amorphous Sb58Se29Te13
functional: r2SCAN with HSE06's shift
remark: a learned potential made the glass
optical constant n at 1550 nm: 4.867